Calculated properties

compound	space group	system	experiment	method	remark	result
Mg₁₄NiO₁₆V	Pmmm	-	-	r2SCAN+U	-	largest local spin moment inside an integration sphere 2.20 Bohr magnetons
Cl₄LiTl	C2/m	-	-	r2SCAN+rVV10	-	cell volume per atom 23.8 Å³/atom
amorphous La2Hf2O7	-	N on O's site, mean over sites	-	HSE06	this method failed its lab check; a learned potential made the glass	E(+/0) - E_VBM 2.20 eV; E_CBM - E(+/0) 3.13 eV; E(0/-) - E_VBM 2.20 eV; E_CBM - E(0/-) 3.13 eV; E(+/-) - E_VBM 2.20 eV; E_CBM - E(+/-) 3.13 eV
Cr3S4	R-3	-	Cr3S4 (brezinaite, C2/m): formation enthalpy -599.2 kJ/mol (298.15 K)	PBEsol	-	ΔE_f -0.77 eV per atom
Ag₄AuRh	Pmmm	-	-	r²SCAN	-	total magnetic moment per atom 0.13 μB/atom
BN₃Sr₃	P4/mmm	-	-	r²SCAN	-	mean on-site interatomic force constant (IFC) for Sr 108 N/m; mean on-site interatomic force constant (IFC) for B 546 N/m; mean on-site interatomic force constant (IFC) for N 243 N/m
half-Heusler HfPtGe	F-43m	+0.8% biaxial strain in the (111) plane	-	PBEsol on HSE06 bands + spin-orbit coupling	-	mean mobility of electrons over crystal directions at 300 K 62.98 cm²/(V s); mean mobility of electrons parallel to the strained plane at T = 300 K 65.14 cm²/(V s); electron mobility μ_⊥ (perpendicular to the strained plane, T = 300 K) 58.67 cm²/(V s); p-type carrier mobility at 300 K (orientational average) 274.4 cm²/(V s); ⟨μ_h⟩ in the strained plane (300 K) 178.2 cm²/(V s); hole mobility perpendicular to the strained plane at 300 K 466.8 cm²/(V s)
Cd₄Hg₂S₃Se₃	Cm	-	-	r²SCAN	-	m_h* (harmonic average over directions) 0.225 m_e; maximum zone-centre phonon frequency ω_max of the modelled cell 280.0 cm^-1
KO₆SbU	Ima2	-	-	r²SCAN	-	shortest Sb–O distance 1.98 Å; shortest U–O distance 2.06 Å; shortest K–O distance 2.74 Å
K2Mg2O3	P21/c	-	-	r²SCAN	-	m* of holes at 9° from the normal to (100) 3.5 m_e; effective hole mass parallel to b 17 m_e; valence-band hole effective mass at an angle of 9° to c 18 m_e
Co₅HfZr₄	P4/mmm	-	-	r²SCAN	-	mean imaginary part of the interband dielectric function from 800 to 2500 nm 17
C₁₂H₁₀CdN₂O₈	P2/c	missing N atom (v_N), atomic chemical potentials pinned by the products of host decomposition	-	r2SCAN+rVV10 with HSE06 band edges	Its formation energy is below zero at every Fermi level, so either the crystal takes up this defect in bulk, or a competing phase that would limit it isn't listed	E_form (E_F at midgap) -0.29 eV
AgTiWO6	C2/c	-	-	r²SCAN	-	cell volume per atom 12.1 Å³/atom
Ag₂AlBO₄	I4̄	electrons	-	r2SCAN + spin-orbit coupling	-	S at carrier concentration 1e+18 cm⁻³ and T = 300 K -376 μV K⁻¹; S at carrier concentration 1e+19 cm⁻³ and T = 300 K -188 μV K⁻¹; S at carrier concentration 1e+20 cm⁻³ and T = 300 K -57 μV K⁻¹
GeSi₃	P3m1	pressurized to 8 GPa	-	r²SCAN	-	lowest q = 0 optical phonon frequency ν_opt (minus sign if imaginary) 80.04 cm^-1
zinc-blende InP	F-43m	C on P's site	-	a hydrogen-like model (on r2SCAN+rVV10's band mass)	a hydrogen-like estimate	acceptor level above the VBM 0.04 eV; deepest defect transition level, from the nearer of the VBM and CBM 0.04 eV